DFT results

Compound  Space group  Functional  Highest infrared-active longitudinal optical mode frequency [cm-1]
diopside-type CaMgGe₂O₆  -  DFT-r2SCAN  912
BaNpO₄(OH)·H₂O  P1̄, triclinic  DFT-r2SCAN  3624
NASICON-type Na₄Zr₂Ge₃O₁₂  -  DFT-r2SCAN  950
Sr₂ZnZrS₅  Cmc2₁, orthorhombic  DFT-r2SCAN  360
RuSeS  Pmn2₁, orthorhombic  DFT-r2SCAN  398
double perovskite NaNd₂IrO₆  -  r2SCAN and HSE06  704
Sr₃YCr₂O₈  P1, triclinic  r2SCAN+U and HSE06  797
Cs₇Au₅O₂  Immm, orthorhombic  DFT-r2SCAN  531
Y(CN₂)F  P2₁/m, monoclinic  DFT-r2SCAN  2248
Rb₂Te₂  P6̄2m, hexagonal  r2SCAN and r2SCAN+rVV10  112
PrP₃O₉·3H₂O  P6̄, hexagonal  DFT-r2SCAN  3748
ZnBr₂  I4₁/acd, tetragonal  r2SCAN and r2SCAN+rVV10  243